{"compound": "V0.75Ti0.25N", "space_group": "Fm-3m", "system": "random alloy", "method": "DFT-r2SCAN", "volume per atom [Å³/atom]": 9.1}
{"compound": "ZnGa4As4S", "space_group": "No. 160", "system": "conduction-band electrons", "method": "HSE06+SOC", "thermoelectric power at 900 K and a carrier density of 1e+18 cm⁻³ [uV/K]": -405, "thermoelectric power at 900 K and a carrier density of 1e+19 cm⁻³ [uV/K]": -242, "thermoelectric power at 900 K and a carrier density of 1e+20 cm⁻³ [uV/K]": -163}
{"compound": "V7Mo3Cr2", "space_group": "No. 139", "method": "DFT-r2SCAN", "modulus of rigidity (G) [GPa]": 57.8, "E [GPa]": 155, "Poisson ratio": 0.34, "D_calc [g cm⁻³]": 7.60, "inverse volume compressibility [GPa]": 161, "elastic anisotropy index Aᵁ": 1.3}
{"compound": "PbSe2", "space_group": "No. 205", "method": "BEEF-vdW", "volume per atom [Å³/atom]": 33.1}
{"compound": "Zr2VSe6", "system": "antimony-on-selenium substitution (Sb_{Se}) in a sheet, on 1 of 24 sublattice sites", "method": "DFT-r2SCAN", "remark": "doubtful: it includes the strain energy of another functional's geometry", "substitution energy E_sub [eV]": 1.72}
{"compound": "Au2ZnGeS4", "space_group": "No. 121", "method": "DFT-PBEsol", "lowest q = 0 optical phonon frequency ν_opt (minus sign if imaginary) [cm⁻¹]": -40.02}
{"compound": "ScMnO3", "space_group": "P21/c", "system": "N substituting for O (site 1 of 3), 1 in 24", "method": "MS-B86bl", "remark": "not the ground state", "calculated largest spacing between adjacent energy levels near the Fermi level [eV]": 0.547, "calculated energy of the lowest unoccupied state relative to the highest occupied state [eV]": 0.547}
{"compound": "fluorite CaF2", "system": "vacancy-oxygen pair (V_{F}–O_{F})", "method": "PBE0", "remark": "the host may rearrange around O_F–v_F(+2); the host may rearrange around O_F(+1)", "pairing energy (O_{F} (q = +1) + V_{F} (q = +1) → (O_{F}-V_{F}) (q = +2), > 0 is attractive) [eV]": -0.36}
{"compound": "Pt5AgP", "space_group": "No. 123", "method": "PBEsol+SOC", "EPC constant λ": 0.48, "relative contribution of the three lowest phonon branches to λ [%]": 29, "critical temperature for superconductivity [K]": 0.68, "anisotropic Tc [K]": 0.77, "McMillan Tc [K]": 0.78, "Allen-Dynes superconducting critical temperature [K]": 0.79}
{"compound": "CdV2O6", "space_group": "C2/m", "method": "DFT-r2SCAN", "specific isochoric heat capacity cv at T = 298 K [kJ/(kg K)]": 0.531}
{"compound": "Zr6PtPd", "space_group": "No. 200", "method": "DFT-PBEsol", "bulk elastic modulus [GPa]": 135}
{"compound": "Y5ScMg6", "space_group": "No. 65", "method": "DFT-r2SCAN", "EFG Vzz (Sc) [×10²¹ V/m²]": 0.50, "Sc-site field-gradient asymmetry parameter": 0.10, "magnitude of CQ(Sc) [MHz]": 2.68, "highest nuclear quadrupole resonance frequency of scandium [MHz]": 0.574}